First-principles data

## Ir4PtGa5 (P4/mmm)
r²SCAN results
states at the Fermi level: 0.22 per eV per atom